| formula | space group | theory | remark | result |
|---|---|---|---|---|
| MgZn2S2Se | I-4m2 | PET-MAD-S 1.6 (machine-learned potential) | - | cell volume V (12 atoms) 259.5 Å³ |
| F6 Pb2 Zn1 | I4/mmm, tetragonal | r2SCAN+rVV10 | - | cell volume V (Z = 2) 242.6 Å³ |
| As1 Fe1 Ta1 | F-43m, cubic | r²SCAN | - | cell volume V (12 atoms) 181.2 Å³; volume per atom 15.10 Å³ |
| C1 Mo1 Os1 | Pnnm, orthorhombic | r²SCAN | - | cell volume V (Z = 4) 139.7 Å³ |
| Ca4 Cu3 Ni1 Si8 | C2/m, monoclinic | GGA-PBEsol | - | cell volume V (Z = 2) 563.5 Å³; volume per atom 17.61 Å³ |
| RuPt15Si8 | F-43m | r²SCAN | - | cell volume V 1467 Å³; number of atoms in the cell 96 |
| Hf1 In1 Pt2 | P4/mmm, tetragonal | GGA-PBEsol | - | cell volume V 71.89 Å³; number of formula units Z 1 |
| indium phosphide (InP) | - | r²SCAN | - | cell volume V (Z = 4) 206.1 Å³ |
| LaBiO2IBr | Imm2 | HSE06+D3 | - | cell volume V 587.6 Å³; number of atoms in the cell 24 |
| Hf5 N4 | I4/m, tetragonal | GGA-PBEsol | - | cell volume V (18 atoms) 226.1 Å³ |
| zinc-blende ZnS | - | r²SCAN | - | cell volume V 156.6 Å³; number of atoms in the cell 8 |
| La3Pd4Si4 | Immm | GGA-PBEsol | - | cell volume V (Z = 2) 436.6 Å³; volume per atom 19.84 Å³ |
| Au2 Y2 Zn1 | Cmmm, orthorhombic | rev-vdW-DF2 | - | cell volume V (Z = 2) 221.9 Å³ |
| Bi1 Li2 Np1 Te4 | P2/m, monoclinic | r2SCAN+rVV10 | - | cell volume V 237.2 Å³; number of formula units Z 1 |
| Be2AlCN | P63cm | r²SCAN | - | cell volume V 247.2 Å³; number of formula units Z 6; volume per atom 8.240 Å³ |
| Ag3 Pt1 | Pm-3m, cubic | r2SCAN+SOC | - | cell volume V (Z = 1) 66.40 Å³ |
| gallium antimonate (GaSbO4) | Pmn2_1, orthorhombic | HSE | - | cell volume V (Z = 2) 147.1 Å³; volume per atom 12.26 Å³ |
| Ca6As3Br2Cl | P31m | GGA-PBEsol | - | cell volume V (Z = 1) 363.0 Å³; volume per atom 30.25 Å³ |
| V8C3O | P2 | r²SCAN | - | cell volume V 127.9 Å³; number of atoms in the cell 12 |
| Ba2 Fe1 O6 Pb1 | Fm-3m, cubic | GGA-PBEsol | not the ground state | cell volume V (40 atoms) 547.5 Å³; volume per atom 13.69 Å³ |
| AlSb2Te2Cl4 | P-1 | r2SCAN+rVV10 | - | cell volume V (Z = 8) 2203 Å³ |
| CdZn5S6 | P3m1 | r2SCAN+rVV10 | - | cell volume V (12 atoms) 242.8 Å³ |
| Ca1 Pb2 S2 Se1 Sr1 Te1 | Pm, monoclinic | r²SCAN | - | cell volume V 234.1 Å³; number of atoms in the cell 8; volume per atom 29.26 Å³ |
| H2 Pd1 Ra1 | P3_121, trigonal | r²SCAN | - | cell volume V (12 atoms) 211.3 Å³ |